HSE06+SOC run on BiCa3As (space group Pmmn, #59) finished: undoped Seebeck coefficient (a, 600 K) = -134 μV/K, undoped Seebeck coefficient (a, 900 K) = -104 μV/K, undoped Seebeck coefficient (b, 600 K) = 515 μV/K, undoped Seebeck coefficient (b, 900 K) = 352 μV/K, undoped Seebeck coefficient (c, 600 K) = -977 μV/K, undoped Seebeck coefficient (c, 900 K) = -723 μV/K
r2SCAN+SOC run on α-TiNI (space group Pmmn, #59) (remark: The undoped crystal's own electrons and holes change the coefficient by 10 μV/K or more up to 10¹⁹ per cm³ at 300 K, up to 10²⁰ at 600 K and up to 10²⁰ at 900 K, and the second set's often at heavier doping and lower temperature too. Those values, of which some even have their sign reversed, hang on the gap, and on giving electrons and holes the same relaxation time. r2SCAN usually makes a gap too narrow. HSE06 gives these bands a gap of 0.47 eV) finished: undoped Seebeck coefficient (a, 300 K) = -11 μV/K, undoped Seebeck coefficient (a, 600 K) = 42 μV/K, undoped Seebeck coefficient (a, 900 K) = 89 μV/K, undoped Seebeck coefficient (b, 300 K) = -64 μV/K, undoped Seebeck coefficient (b, 600 K) = -91 μV/K, undoped Seebeck coefficient (b, 900 K) = -98 μV/K
HSE06+SOC run on TeS2 (space group C2, #5) finished: undoped Seebeck coefficient (900 K) = 315 μV/K
HSE06+SOC run on HfS2 (space group R-3m, #166) finished: undoped Seebeck coefficient (900 K) = -302 μV/K
HSE06+SOC run on pyrargyrite (Ag3SbS3) (space group R3c) finished: undoped Seebeck coefficient (a, 900 K) = 159 μV/K, undoped Seebeck coefficient (c, 900 K) = -451 μV/K
HSE06+SOC run on Mo2CuBiO8 (space group P1, #1) finished: undoped Seebeck coefficient (900 K) = -514 μV/K
HSE06+SOC run on AlGa2AsTe3 (space group Cm, #8) finished: undoped Seebeck coefficient (600 K) = -249 μV/K, undoped Seebeck coefficient (900 K) = -193 μV/K
r2SCAN+SOC run on SnBeAsP (space group Cc, #9) (remark: The undoped crystal's own electrons and holes change the coefficient by 10 μV/K or more up to 10¹⁸ per cm³ at 900 K, and the second set's often at heavier doping and lower temperature too. Those values hang on the gap, and on giving electrons and holes the same relaxation time. r2SCAN usually makes a gap too narrow. HSE06 gives these bands a gap of 1.34 eV) finished: undoped Seebeck coefficient (best conducting, 600 K) = 159 μV/K, undoped Seebeck coefficient (best conducting, 900 K) = 70 μV/K, undoped Seebeck coefficient (second, 600 K) = -322 μV/K, undoped Seebeck coefficient (second, 900 K) = -175 μV/K, undoped Seebeck coefficient (third, 600 K) = 257 μV/K, undoped Seebeck coefficient (third, 900 K) = 245 μV/K
HSE06+SOC run on ordered Ga0.5Al0.5O (space group R-3m, #166) finished: undoped Seebeck coefficient (a, 300 K) = 202 μV/K, undoped Seebeck coefficient (a, 600 K) = 108 μV/K, undoped Seebeck coefficient (a, 900 K) = 65 μV/K, undoped Seebeck coefficient (c, 300 K) = -132 μV/K, undoped Seebeck coefficient (c, 600 K) = -225 μV/K, undoped Seebeck coefficient (c, 900 K) = -251 μV/K
HSE06+SOC run on CuAgO2 (space group C2/m, #12) finished: undoped Seebeck coefficient (best conducting, 600 K) = 98 μV/K, undoped Seebeck coefficient (best conducting, 900 K) = 57 μV/K, undoped Seebeck coefficient (second, 600 K) = -624 μV/K, undoped Seebeck coefficient (second, 900 K) = -472 μV/K, undoped Seebeck coefficient (third, 600 K) = 190 μV/K, undoped Seebeck coefficient (third, 900 K) = 88 μV/K
r2SCAN+SOC run on La2GeI2 (space group P-3m1, #164) (remark: The undoped crystal's own electrons and holes change the coefficient by 10 μV/K or more up to 10¹⁹ per cm³ at 600 K and up to 10²⁰ at 900 K, and the second set's often at heavier doping and lower temperature too. Those values, of which some even have their sign reversed, hang on the gap, and on giving electrons and holes the same relaxation time. r2SCAN usually makes a gap too narrow. HSE06 gives these bands a gap of 0.55 eV) finished: undoped Seebeck coefficient (300 K) = -496 μV/K, undoped Seebeck coefficient (600 K) = -277 μV/K, undoped Seebeck coefficient (900 K) = -214 μV/K
r2SCAN+SOC run on BaAl2As2 (space group P21/c) (remark: The undoped crystal's own electrons and holes change the coefficient by 10 μV/K or more up to 10¹⁸ per cm³ at 900 K, and the second set's often at heavier doping and lower temperature too. Those values hang on the gap, and on giving electrons and holes the same relaxation time. r2SCAN usually makes a gap too narrow. HSE06 gives these bands a gap of 1.51 eV) finished: undoped Seebeck coefficient (best conducting, 600 K) = -324 μV/K, undoped Seebeck coefficient (best conducting, 900 K) = -221 μV/K, undoped Seebeck coefficient (second, 600 K) = -187 μV/K, undoped Seebeck coefficient (second, 900 K) = -149 μV/K, undoped Seebeck coefficient (third, 600 K) = -124 μV/K, undoped Seebeck coefficient (third, 900 K) = -109 μV/K
r2SCAN+SOC run on LiMgAuSn (space group F-43m) (remark: The undoped crystal's own electrons and holes change the coefficient by 10 μV/K or more up to 10²⁰ per cm³ at 300 K, up to 10²¹ at 600 K and up to 10²¹ at 900 K, and the second set's often at heavier doping and lower temperature too. Those values, of which some even have their sign reversed, hang on the overlap, and on giving electrons and holes the same relaxation time. r2SCAN can close a real gap. HSE06 gives these bands no gap) finished: undoped Seebeck coefficient (300 K) = 0 μV/K, undoped Seebeck coefficient (600 K) = -1 μV/K, undoped Seebeck coefficient (900 K) = -2 μV/K
r2SCAN+SOC run on Cs2UO2Br4 (space group P21/c) (remark: The holes are so heavy that they may hop rather than move in bands, which the calculation assumes) finished: undoped Seebeck coefficient (900 K) = 1052 μV/K
HSE06+SOC run on In2Ag2TeS3 (space group C2, #5) finished: undoped Seebeck coefficient (900 K) = -597 μV/K
HSE06+SOC run on Ca2MgBiSb (space group Cmc21) finished: undoped Seebeck coefficient (300 K) = 94 μV/K, undoped Seebeck coefficient (900 K) = -21 μV/K
HSE06+SOC run on Li2KAs (space group Pmmn, #59) finished: undoped Seebeck coefficient (900 K) = -292 μV/K
r2SCAN+SOC run on RhAsP (space group P21/c, #14) (remark: The undoped crystal's own electrons and holes change the coefficient by 10 μV/K or more up to 10¹⁸ per cm³ at 600 K and up to 10¹⁹ at 900 K, and the second set's often at heavier doping and lower temperature too. Those values hang on the gap, and on giving electrons and holes the same relaxation time. r2SCAN usually makes a gap too narrow. HSE06 gives these bands a gap of 0.87 eV) finished: undoped Seebeck coefficient (third, 300 K) = 224 μV/K, undoped Seebeck coefficient (third, 600 K) = 46 μV/K, undoped Seebeck coefficient (third, 900 K) = 46 μV/K
HSE06+SOC run on ZnBaSi (space group P63/mmc, #194) finished: undoped Seebeck coefficient (300 K) = 1 μV/K
r2SCAN+SOC run on α-Bi2Se3 (remark: The undoped crystal's own electrons and holes change the coefficient by 10 μV/K or more up to 10¹⁸ per cm³ at 300 K, up to 10¹⁹ at 600 K and up to 10²⁰ at 900 K, and the second set's often at heavier doping and lower temperature too. Those values, of which some even have their sign reversed, hang on the gap, and on giving electrons and holes the same relaxation time. r2SCAN usually makes a gap too narrow. HSE06 gives these bands a gap of 0.09 eV) finished: undoped Seebeck coefficient (a, 300 K) = -80 μV/K, undoped Seebeck coefficient (c, 900 K) = 216 μV/K
HSE06+SOC run on ordered Hg0.25Zn0.75Se (space group Pmn21, #31) finished: undoped Seebeck coefficient (900 K) = -677 μV/K
HSE06+SOC run on BeSiSb2 (space group I-42d, #122) finished: undoped Seebeck coefficient (600 K) = 113 μV/K, undoped Seebeck coefficient (900 K) = 78 μV/K
r2SCAN+SOC run on WTe2 (space group Pmn21) (remark: The undoped crystal's own electrons and holes change the coefficient by 10 μV/K or more up to 10²⁰ per cm³ at 300 K, up to 10²¹ at 600 K and up to 10²¹ at 900 K, and the second set's often at heavier doping and lower temperature too. Those values, of which some even have their sign reversed, hang on the overlap, and on giving electrons and holes the same relaxation time. r2SCAN can close a real gap. HSE06 gives these bands no gap) finished: undoped Seebeck coefficient (a, 300 K) = -29 μV/K, undoped Seebeck coefficient (a, 600 K) = -64 μV/K, undoped Seebeck coefficient (a, 900 K) = -72 μV/K, undoped Seebeck coefficient (b, 300 K) = -5 μV/K, undoped Seebeck coefficient (b, 600 K) = 3 μV/K, undoped Seebeck coefficient (b, 900 K) = 23 μV/K
r2SCAN+SOC run on LiSrSb (space group Pnma) (remark: The undoped crystal's own electrons and holes change the coefficient by 10 μV/K or more up to 10¹⁸ per cm³ at 900 K, and the second set's often at heavier doping and lower temperature too. Those values hang on the gap, and on giving electrons and holes the same relaxation time. r2SCAN usually makes a gap too narrow. HSE06 gives these bands a gap of 1.01 eV) finished: undoped Seebeck coefficient (a, 600 K) = 455 μV/K, undoped Seebeck coefficient (a, 900 K) = 280 μV/K, undoped Seebeck coefficient (b, 600 K) = -389 μV/K, undoped Seebeck coefficient (b, 900 K) = -244 μV/K, undoped Seebeck coefficient (c, 600 K) = 274 μV/K
HSE06+SOC run on FeSi4P4 (space group P1) finished: undoped Seebeck coefficient (900 K) = -376 μV/K
r2SCAN+SOC run on TaCu3Te4 (space group P-43m, #215) (remark: The undoped crystal's own electrons and holes change the coefficient by 10 μV/K or more up to 10¹⁸ per cm³ at 900 K, and the second set's often at heavier doping and lower temperature too. Those values hang on the gap, and on giving electrons and holes the same relaxation time. r2SCAN usually makes a gap too narrow. HSE06 gives these bands a gap of 1.58 eV) finished: undoped Seebeck coefficient (600 K) = 398 μV/K, undoped Seebeck coefficient (900 K) = 258 μV/K
HSE06+SOC run on AuN2Te (space group P-1, #2) finished: undoped Seebeck coefficient (600 K) = -99 μV/K, undoped Seebeck coefficient (900 K) = -92 μV/K
r2SCAN+SOC run on orthorhombic ZnAs (remark: The undoped crystal's own electrons and holes change the coefficient by 10 μV/K or more up to 10¹⁸ per cm³ at 600 K and up to 10¹⁹ at 900 K, and the second set's often at heavier doping and lower temperature too. Those values hang on the gap, and on giving electrons and holes the same relaxation time. r2SCAN usually makes a gap too narrow. HSE06 gives these bands a gap of 0.90 eV) finished: undoped Seebeck coefficient (c, 300 K) = 28 μV/K, undoped Seebeck coefficient (c, 600 K) = 31 μV/K, undoped Seebeck coefficient (c, 900 K) = 23 μV/K
r2SCAN+SOC run on SnCdCu2Te3Se (space group Cm, #8) (remark: The undoped crystal's own electrons and holes change the coefficient by 10 μV/K or more up to 10¹⁹ per cm³ at 300 K, up to 10²⁰ at 600 K and up to 10²⁰ at 900 K, and the second set's often at heavier doping and lower temperature too. Those values, of which some even have their sign reversed, hang on the gap, and on giving electrons and holes the same relaxation time. r2SCAN usually makes a gap too narrow. HSE06 gives these bands a gap of 0.51 eV) finished: undoped Seebeck coefficient (third, 300 K) = -102 μV/K, undoped Seebeck coefficient (third, 600 K) = -85 μV/K, undoped Seebeck coefficient (third, 900 K) = -74 μV/K
r2SCAN+SOC run on L12 Al3Ho (remark: The undoped crystal's own electrons and holes change the coefficient by 10 μV/K or more up to 10²¹ per cm³ at 300 K, up to 10²¹ at 600 K and up to 10²¹ at 900 K, and the second set's often at heavier doping and lower temperature too. Those values, of which some even have their sign reversed, hang on the overlap, and on giving electrons and holes the same relaxation time. r2SCAN can close a real gap. In the DFT code and without spin-orbit coupling, HSE06 gives these bands no gap) finished: undoped Seebeck coefficient (300 K) = 0 μV/K, undoped Seebeck coefficient (600 K) = 0 μV/K, undoped Seebeck coefficient (900 K) = -1 μV/K
r2SCAN+SOC run on ordered Hg0.75Cd0.25S (space group I-42m, #121) (remark: The undoped crystal's own electrons and holes change the coefficient by 10 μV/K or more up to 10¹⁸ per cm³ at 300 K, up to 10¹⁹ at 600 K and up to 10²⁰ at 900 K, and the second set's often at heavier doping and lower temperature too. Those values, of which some even have their sign reversed, hang on the gap, and on giving electrons and holes the same relaxation time. r2SCAN usually makes a gap too narrow. HSE06 gives these bands a gap of 0.82 eV) finished: undoped Seebeck coefficient (a, 300 K) = -262 μV/K, undoped Seebeck coefficient (a, 600 K) = -129 μV/K, undoped Seebeck coefficient (a, 900 K) = -90 μV/K, undoped Seebeck coefficient (c, 300 K) = -262 μV/K, undoped Seebeck coefficient (c, 600 K) = -130 μV/K, undoped Seebeck coefficient (c, 900 K) = -91 μV/K
HSE06+SOC run on Cu3PO4 (space group P-43m, #215) finished: undoped Seebeck coefficient (600 K) = -628 μV/K, undoped Seebeck coefficient (900 K) = -446 μV/K